Calculated properties

Formula & Symmetry & Case & Method & Frequency ω at which the normalized cumulative κ$_L$ of 100 nm grains reaches 50% [1/cm] & Frequency ω at which the normalized cumulative κ$_L$ of 100 nm grains reaches 90% [1/cm] \\
\hline
Be$_2$SnGeAs$_4$ & I$\bar{4}$ & at 300 K & r2SCAN & 80 & 170 \\
Tb$_2$Cu(SO$_4$)$_2$(TeO$_3$)$_2$ & P$\bar{1}$ & at 300 K & r2SCAN & 52 & 268 \\
CuAlSiSe$_4$ & I$\bar{4}$ & at 300 K & r2SCAN & 47 & 97 \\
chalcopyrite BeSnP$_2$ & - & at 600 K & r2SCAN & 75 & 218 \\
Zn$_2$ScSbO$_6$ & R3 & at 600 K & r2SCAN & 70 & 290 \\
Ca$_6$Te$_5$ & C2/m & at 300 K & r²SCAN+rVV10 & 56 & 94 \\
BaSbO$_2$Cl & Cmcm & at 300 K & r2SCAN & 65 & 366 \\
CuAlP$_2$Se$_6$ & R3 & at 600 K & r²SCAN+rVV10 & 35 & 86 \\
Na$_2$ZnSi$_2$O$_6$ & Fdd2 & at 600 K & r2SCAN & 62 & 420 \\
Ba$_3$Sc$_2$O$_5$F$_2$ & I4/mmm & at 300 K & r2SCAN & 97 & 350 \\
double perovskite Ba$_2$NiMoO$_6$ & - & at 600 K & r²SCAN+U & 86 & 305 \\
Nd$_2$O$_2$S & P$\bar{3}$m1 & at 300 K & r2SCAN & 88 & 178 \\